Calculated properties

Ca2Mg3Au2 in C2/m / DFT (r2SCAN) / unscreened Drude plasma energy 4.67 eV / minimum unscreened plasma energy over polarizations 3.72 eV / ħω of the lowest plasmon 8.99 eV / −ε_1/ε_2 at 633 nm 1.2 / solar absorptance at zero transmittance 25 % / visible transmittance T_vis at a film thickness of 10 nm 35 %
Zn2Cu5Rh in Pbam, No. 55 / DFT (r2SCAN) / EFG V_zz (Rh) -5.22 ×10²¹ V/m² / EFG asymmetry parameter η at the Rh site 0.44 / EFG V_zz (Zn) 2.28 ×10²¹ V/m² / EFG asymmetry parameter η at the Zn site 0.07 / size of the Zn NMR quadrupolar coupling C_Q 6.72 MHz / maximum zinc nuclear quadrupole resonance (NQR) frequency 2.01 MHz
CH3ON5 in Cc / hybrid DFT (HSE06) / calculated smallest valence-to-conduction band separation at the same k-point 4.50 eV / calculated band gap in the presence of spin-orbit coupling 4.50 eV
ZnCu2Pd in P4/mmm, No. 123 / DFT (r2SCAN) / mean imaginary part of the interband dielectric function from 800 to 2500 nm 28
NiCrV2 in P4/mmm, No. 123 / DFT (r2SCAN) / net spin moment 0.4 μ_B/atom
Mg2TeSe in Cm, (11-3) surface, ending in Mg2TeSe over Mg2TeSe, from the bulk band edges / hybrid DFT (HSE06) / surface IP 6.3 eV
AuGe in Pmma, no spin / DFT (r2SCAN) / mass density 10.90 g/cc / DOS at E_F 0.279 per eV per atom
Ca2GeS4 in Pnma, No. 62, holes / r2SCAN+SOC / Seebeck coefficient at 900 K and a carrier concentration of 1e+18 cm⁻³ 774 μV K⁻¹ / Seebeck coefficient at 900 K and a carrier concentration of 1e+19 cm⁻³ 575 μV K⁻¹ / Seebeck coefficient at 900 K and a carrier concentration of 1e+20 cm⁻³ 377 μV K⁻¹ / Seebeck coefficient at 900 K and a carrier concentration of 1e+21 cm⁻³ 181 μV K⁻¹
MgCr2C in P-3m1 / DFT (r2SCAN) / maximum on-site magnetic moment 2.13 μB / magnetisation μ_0M 0.00 T / unsigned degree of spin polarisation at E_F 0.00 % / lowest energy among non-FM spin configurations, referenced to FM -128.8 meV per magnetic atom
hexagonal CdSe(10-10) with a SrCl2(111) overlayer / r2SCAN+rVV10 with HSE06 band edges / E_v(SrCl2) - E_v(CdSe) -2.33 eV / E_c(SrCl2) - E_c(CdSe) 2.86 eV
Ga2Ir3Ti in P4/mmm, No. 123 / DFT (r2SCAN) / Ti 3d orbital occupancy per atom 2.7 / band center ε_3d − E_F of occupied Ti states -2.79 eV / Ir 5d orbital occupancy per atom 8.1 / band center ε_5d − E_F of occupied Ir states -3.34 eV / Ga 4s orbital occupancy per atom 1.0 / band center ε_4s − E_F of occupied Ga states -8.45 eV
AuCuTe4 in P2/c, No. 13 / r2SCAN+rVV10 / calculated band gap in the presence of spin-orbit coupling 0.00 eV
TiCrNaO4 in Imma, No. 74 / r2SCAN+U shifted to the HSE06 gap / long-wavelength limit of the optical refractive index n_∞ 2.05 / optical dielectric constant 4.20 / n(589 nm) 2.11 / Δn (long-wavelength limit) 0.055 / double refraction for 589 nm light 0.061 / Abbe's number 23
YSbO2S in P2_1/m, No. 11, 121Sb Mössbauer spectrum / DFT (r2SCAN) / Sb isomer shift relative to InSb -6.09 mm/s / Sb quadrupole coupling constant 11.45 mm/s / EFG V_zz (Sb) -26.1 ×10²¹ V/m² / EFG asymmetry parameter η at the Sb site 0.33
SnHfTe4 in P3m1, No. 156, m/n superlattice, m = 2, n = 2 / DFT-PBEsol / enthalpy of formation -0.4 eV/atom
La0.9Si0.1O1.55/4H-SiC interface / DFT (r2SCAN) (remark: a learned potential made the glass) / dielectric film density 5.859 g/cc / ε_inf (insulator) 4.003